DFT results

orthorhombic SrAl2Te2Se2 (Cccm), 300 K / r²SCAN+rVV10 / median group speed of heat-carrying modes in the direction of poorest heat conduction: 1.7 km s⁻¹ / median relaxation time of heat-carrying phonons along the lowest-κ direction: 8.0 ps
Sn3IrS8 (C2/m), at 600 K / r²SCAN+rVV10 / median vg (heat carriers, highest-κ direction): 2.3 km s⁻¹ / median lifetime of the phonons responsible for heat conduction along the easiest heat-flow direction: 8.9 ps
CrRhBr6 (C2), at 600 K / r²SCAN+U+rVV10 / median group speed of heat-carrying modes in the direction of poorest heat conduction: 1.1 km s⁻¹ / median relaxation time of heat-carrying phonons along the lowest-κ direction: 13 ps
HfAl4C4 (P-3m1), at 600 K / r2SCAN / median vg (heat carriers, highest-κ direction): 2.7 km s⁻¹ / median lifetime of the phonons responsible for heat conduction along the easiest heat-flow direction: 3.3 ps
orthorhombic YSF (Pnma), 300 K / r2SCAN / median vg (heat carriers, highest-κ direction): 2.2 km s⁻¹ / median lifetime of the phonons responsible for heat conduction along the easiest heat-flow direction: 5.3 ps
monoclinic KBe2B3O7 (C2/c), 600 K / r2SCAN / median group speed of heat-carrying modes in the direction of poorest heat conduction: 2.0 km s⁻¹ / median relaxation time of heat-carrying phonons along the lowest-κ direction: 3.0 ps
O3-type KCrO2, 300 K / r²SCAN+U / median group speed of heat-carrying modes in the direction of poorest heat conduction: 3.0 km s⁻¹ / median relaxation time of heat-carrying phonons along the lowest-κ direction: 12 ps
monoclinic SnGe2As3 (C2/m), 600 K / r²SCAN+rVV10 / median vg (heat carriers, highest-κ direction): 1.7 km s⁻¹ / median lifetime of the phonons responsible for heat conduction along the easiest heat-flow direction: 16 ps
Rb2PtC2 (P-3m1), at 600 K / r2SCAN / median vg (heat carriers, highest-κ direction): 6.2 km s⁻¹ / median lifetime of the phonons responsible for heat conduction along the easiest heat-flow direction: 1.1 ps
orthorhombic Cu3VO6 (Cmc2_1), 300 K / r2SCAN / median phonon group velocity (heat-carrying modes): 2.0 km s⁻¹
monoclinic Cu2NiSnO4 (P2/m), 600 K / r²SCAN+U / median vg (heat carriers, highest-κ direction): 3.4 km s⁻¹ / median lifetime of the phonons responsible for heat conduction along the easiest heat-flow direction: 25 ps
V3O2F5 (Immm), at 300 K / r²SCAN+U / median group speed of heat-carrying modes in the direction of poorest heat conduction: 2.2 km s⁻¹ / median relaxation time of heat-carrying phonons along the lowest-κ direction: 38 ps